Computed values

At the r2SCAN level, the (10-11) surface plane of TaSnS2 (P6_3/mmc) (Sn-terminated, with S beneath and, on the other side, S-terminated, with S and Ta beneath) shows a mean surface excess energy per unit area of 1.07 J/m² and an average of the principal surface stresses (mean of both faces, tension positive) of 0.0 N/m. At the r2SCAN level, the (110) surface plane of NbAlSrO5 (C2/c) (Al-terminated, with O beneath and, on the other side, Sr-terminated, with O beneath) shows a mean surface excess energy per unit area of 1.11 J/m², an occupied surface-state energy referenced to the valence band top of 0.41 eV and an average of the principal surface stresses (mean of both faces, tension positive) of -0.2 N/m. According to r2SCAN, the (001) surface of MgIr4ZnGa2 (P4/mmm) (ending in MgGa over 2 Ir and, on the other side, ending in 2 Ir over ZnGa) has a mean surface excess energy per unit area of 2.47 J/m² and an average of the principal surface stresses (mean of both faces, tension positive) of 1.3 N/m. At the r2SCAN level, the (100) surface of Sr2AlSbO6 (Fm-3m) (ending in AlSbO4 over Sr2O2 and, on the other side, ending in Sr2O2 over AlSbO4) shows a mean surface excess energy per unit area of 1.41 J/m², an occupied surface-state energy referenced to the valence band top of 0.48 eV, an empty surface state depth below E_C of 1.47 eV and an average of the principal surface stresses (mean of both faces, tension positive) of 2.7 N/m. According to r2SCAN, the (10-11) surface of Ti5CN4 (R-3m) (ending in N over Ti and N and, on the other side, ending in Ti over N, C, Ti and Ti) has a mean surface excess energy per unit area of 2.86 J/m² and an average of the principal surface stresses (mean of both faces, tension positive) of 0.8 N/m. According to r2SCAN, the (110) surface plane of PdTi6Sb (Pm-3) (PdSb-terminated, with 2 Ti beneath and, on the other side, terminated by 2 Ti, with 2 Ti and 2 Ti beneath) has a mean surface excess energy per unit area of 1.93 J/m² and an average of the principal surface stresses (mean of both faces, tension positive) of 1.7 N/m. According to r2SCAN, the (111) surface of GaMo4Te4Se4 (F-43m) (ending in Mo over 3 Se and, on the other side, ending in Ga over Se) has a mean surface excess energy per unit area of 0.61 J/m² and an average of the principal surface stresses (mean of both faces, tension positive) of 0.2 N/m. According to r2SCAN+U, the (0001) surface plane of MoCoF6 (R-3) (terminated by 3 F, with Mo beneath and, on the other side, Co-terminated, with 3 F beneath) has a mean surface excess energy per unit area of 0.59 J/m², an occupied surface-state energy referenced to the valence band top of 0.59 eV and an average of the principal surface stresses (mean of both faces, tension positive) of -1.6 N/m. At the r2SCAN level, the (001) surface plane of CuMnSrGe2 (I-4m2) (Sr-terminated, with Ge beneath and, on the other side, Ge-terminated, with MnCu beneath) shows a mean surface excess energy per unit area of 1.10 J/m² and an average of the principal surface stresses (mean of both faces, tension positive) of 0.4 N/m. At the r2SCAN level, the (10-10) surface of BiGaTeO6 (P312) (ending in Ga over 2 O and, on the other side, ending in BiO2 over Te) shows a mean surface excess energy per unit area of 0.92 J/m² and an average of the principal surface stresses (mean of both faces, tension positive) of 0.4 N/m. According to r2SCAN, the (100) surface of La4AlSi3 (Pmm2) (ending in La2AlSi over La2Si2 and, on the other side, ending in La2Si2 over La2AlSi) has a mean surface excess energy per unit area of 0.93 J/m² and an average of the principal surface stresses (mean of both faces, tension positive) of 1.8 N/m. According to r2SCAN, the (110) surface of Nb6RhPd (Pm-3) (ending in RhPd over 2 Nb and, on the other side, ending in 2 Nb over 2 Nb and 2 Nb) has a mean surface excess energy per unit area of 2.68 J/m² and an average of the principal surface stresses (mean of both faces, tension positive) of 2.2 N/m. According to r2SCAN, the (0001) surface plane of Pd3Sr2Ge (R-3m) (Ge-terminated, with Sr beneath and, on the other side, Sr-terminated, with 3 Pd beneath) has a mean surface excess energy per unit area of 0.71 J/m² and an average of the principal surface stresses (mean of both faces, tension positive) of 2.6 N/m. According to r2SCAN, the (11-1) surface plane of TaInSr2O6 (C2/m) (Sr2O2-terminated, with O beneath and, on the other side, O-terminated, with InTaO2 beneath) has a mean surface excess energy per unit area of 1.24 J/m², an occupied surface-state energy referenced to the valence band top of 0.60 eV, an empty surface state depth below E_C of 0.83 eV and an average of the principal surface stresses (mean of both faces, tension positive) of 1.5 N/m. At the r2SCAN level, the (001) surface plane of ordered Cd0.5Zn0.5S (I-42d) (terminated by Cd (out of CdZn), with 2 S beneath and, on the other side, terminated by Zn (out of CdZn), with 2 S beneath) shows a mean surface excess energy per unit area of 0.69 J/m² and an average of the principal surface stresses (mean of both faces, tension positive) of -0.2 N/m. According to r2SCAN, the (102) surface plane of ZnCu2GeSe4 (I-4) (ZnCu2GeSe4-terminated, with ZnCu2GeSe4 beneath) has a mean surface excess energy per unit area of 0.51 J/m² and an average of the principal surface stresses (mean of both faces, tension positive) of 0.5 N/m. According to r2SCAN+rVV10, the (001) surface of RbGd2CuSe4 (Cmcm) (ending in Se over Gd and, on the other side, ending in RbCuSe over Se) has a mean surface excess energy per unit area of 0.58 J/m² and an average of the principal surface stresses (mean of both faces, tension positive) of 0.2 N/m. At the r2SCAN level, the (100) surface plane of In5ZnLa (P4/mmm) (LaZnIn2-terminated, with 3 In beneath and, on the other side, terminated by 3 In, with LaZnIn2 beneath) shows a mean surface excess energy per unit area of 0.62 J/m² and an average of the principal surface stresses (mean of both faces, tension positive) of 1.8 N/m. According to r2SCAN, the (103) surface plane of Ni3La4O10 (I4/mmm) (NiO-terminated, with O beneath and, on the other side, O-terminated, with NiO beneath) has a mean surface excess energy per unit area of 1.36 J/m² and an average of the principal surface stresses (mean of both faces, tension positive) of 0.9 N/m. According to r2SCAN, the (100) surface plane of CoTaP (Pnma) (Co-terminated, with P beneath and, on the other side, Ta-terminated, with Ta beneath) has a mean surface excess energy per unit area of 2.51 J/m² and an average of the principal surface stresses (mean of both faces, tension positive) of 2.9 N/m. According to r2SCAN, the (11-1) surface plane of Ga2Cu2SeS3 (C2) (GaS2-terminated, with Cu beneath and, on the other side, CuGaSeS-terminated, with Cu beneath) has a mean surface excess energy per unit area of 0.50 J/m² and an average of the principal surface stresses (mean of both faces, tension positive) of 0.5 N/m. According to r2SCAN, the (111) surface of NiCo5S8 (F-43m) (ending in Co over Ni and, on the other side, ending in Co over 3 S) has a mean surface excess energy per unit area of 1.15 J/m² and an average of the principal surface stresses (mean of both faces, tension positive) of -0.2 N/m. According to r2SCAN, the (101) surface plane of Ca2Sr2P2O (I4/mmm) (CaO-terminated, with Sr beneath and, on the other side, Sr-terminated, with P beneath) has a mean surface excess energy per unit area of 0.91 J/m², an empty surface state depth below E_C of 0.15 eV and an average of the principal surface stresses (mean of both faces, tension positive) of 0.6 N/m. At the r2SCAN level, the (001) surface plane of In5S7 (C2/m) (S-terminated, with In and S beneath and, on the other side, S-terminated, with In beneath) shows a mean surface excess energy per unit area of 0.24 J/m² and an average of the principal surface stresses (mean of both faces, tension positive) of 0.6 N/m.